orthorhombic InAl4Sb5 in Imm2, orthorhombic was studied in r²SCAN + spin-orbit coupling, where its S_undoped(600 K) equals -126 uV/K and its S_undoped(900 K) equals -138 uV/K.
BaAs3 in C2/m was studied in r²SCAN + spin-orbit coupling (remark: The undoped crystal's own electrons and holes change the coefficient by 10 μV/K or more up to 10²⁰ per cm³ at 300 K, up to 10²⁰ at 600 K and up to 10²⁰ at 900 K, and the second set's often at heavier doping and lower temperature too. Those values, of which some even have their sign reversed, hang on the overlap, and on giving electrons and holes the same relaxation time. r2SCAN can close a real gap), where its intrinsic S at T = 300 K along the principal axis with the smallest σ equals -74 uV/K, its intrinsic S at T = 600 K along the principal axis with the smallest σ equals -125 uV/K and its intrinsic S at T = 900 K along the principal axis with the smallest σ equals -163 uV/K.
orthorhombic CdZnTeSe in I212121, orthorhombic was studied in r²SCAN + spin-orbit coupling (remark: The undoped crystal's own electrons and holes change the coefficient by 10 μV/K or more up to 10¹⁸ per cm³ at 900 K, and the second set's often at heavier doping and lower temperature too. Those values hang on the gap, and on giving electrons and holes the same relaxation time. r2SCAN usually makes a gap too narrow. HSE06 gives these bands a gap of 1.41 eV), where its intrinsic Seebeck coefficient along the a axis at 600 K equals -573 uV/K, its intrinsic Seebeck coefficient along the a axis at 900 K equals -378 uV/K, its b-axis Seebeck coefficient α_b (undoped, T = 600 K) equals -569 uV/K, its b-axis Seebeck coefficient α_b (undoped, T = 900 K) equals -378 uV/K, its Seebeck coefficient along c at zero doping and T = 600 K equals -623 uV/K and its Seebeck coefficient along c at zero doping and T = 900 K equals -415 uV/K.
Bi4As2S3 in P-3m1 was studied in HSE06 + spin-orbit coupling, where its intrinsic Seebeck coefficient along the a axis at 300 K equals 98 uV/K, its intrinsic Seebeck coefficient along the a axis at 600 K equals 54 uV/K, its Seebeck coefficient along c at zero doping and T = 300 K equals -72 uV/K, its Seebeck coefficient along c at zero doping and T = 600 K equals 365 uV/K and its Seebeck coefficient along c at zero doping and T = 900 K equals 380 uV/K.
monoclinic RbSb2 in C2/m, monoclinic was studied in r²SCAN + spin-orbit coupling (remark: The undoped crystal's own electrons and holes change the coefficient by 10 μV/K or more up to 10¹⁸ per cm³ at 600 K and up to 10¹⁹ at 900 K, and the second set's often at heavier doping and lower temperature too. Those values, of which some even have their sign reversed, hang on the gap, and on giving electrons and holes the same relaxation time. r2SCAN usually makes a gap too narrow. HSE06 gives these bands a gap of 0.83 eV), where its Seebeck coefficient S of the undoped material in its most conductive direction at 300 K equals -896 uV/K, its Seebeck coefficient S of the undoped material in its most conductive direction at 600 K equals -504 uV/K, its Seebeck coefficient S of the undoped material in its most conductive direction at 900 K equals -375 uV/K, its Seebeck coefficient α without doping (second most conductive axis, T = 300 K) equals 52 uV/K, its Seebeck coefficient α without doping (second most conductive axis, T = 600 K) equals 133 uV/K and its Seebeck coefficient α without doping (second most conductive axis, T = 900 K) equals 138 uV/K.
PbS in Pnma was studied in r²SCAN + spin-orbit coupling (remark: The undoped crystal's own electrons and holes change the coefficient by 10 μV/K or more up to 10¹⁸ per cm³ at 900 K, and the second set's often at heavier doping and lower temperature too. Those values hang on the gap, and on giving electrons and holes the same relaxation time. r2SCAN usually makes a gap too narrow. HSE06 gives these bands a gap of 1.31 eV), where its intrinsic Seebeck coefficient along the a axis at 600 K equals -735 uV/K, its intrinsic Seebeck coefficient along the a axis at 900 K equals -615 uV/K, its b-axis Seebeck coefficient α_b (undoped, T = 600 K) equals 114 uV/K, its b-axis Seebeck coefficient α_b (undoped, T = 900 K) equals 77 uV/K, its Seebeck coefficient along c at zero doping and T = 600 K equals 167 uV/K and its Seebeck coefficient along c at zero doping and T = 900 K equals 128 uV/K.
LaAs2P in Pm was studied in r²SCAN + spin-orbit coupling (remark: The undoped crystal's own electrons and holes change the coefficient by 10 μV/K or more up to 10¹⁹ per cm³ at 300 K, up to 10²⁰ at 600 K and up to 10²¹ at 900 K, and the second set's often at heavier doping and lower temperature too. Those values, of which some even have their sign reversed, hang on the overlap, and on giving electrons and holes the same relaxation time. r2SCAN can close a real gap. HSE06 gives these bands no gap), where its Seebeck coefficient S of the undoped material in its most conductive direction at 300 K equals 4 uV/K, its Seebeck coefficient S of the undoped material in its most conductive direction at 600 K equals -26 uV/K, its Seebeck coefficient S of the undoped material in its most conductive direction at 900 K equals -45 uV/K, its Seebeck coefficient α without doping (second most conductive axis, T = 300 K) equals -72 uV/K, its Seebeck coefficient α without doping (second most conductive axis, T = 600 K) equals -66 uV/K and its Seebeck coefficient α without doping (second most conductive axis, T = 900 K) equals -47 uV/K.
Within r²SCAN + spin-orbit coupling, monoclinic TlCu3Se2 in C2/m, monoclinic (remark: The undoped crystal's own electrons and holes change the coefficient by 10 μV/K or more up to 10¹⁹ per cm³ at 300 K, up to 10²⁰ at 600 K and up to 10²⁰ at 900 K, and the second set's often at heavier doping and lower temperature too. Those values, of which some even have their sign reversed, hang on the gap, and on giving electrons and holes the same relaxation time. r2SCAN usually makes a gap too narrow. HSE06 gives these bands a gap of 0.62 eV) is found to have an intrinsic S at T = 300 K along the principal axis with the smallest σ of -247 uV/K, an intrinsic S at T = 600 K along the principal axis with the smallest σ of -247 uV/K and an intrinsic S at T = 900 K along the principal axis with the smallest σ of -227 uV/K.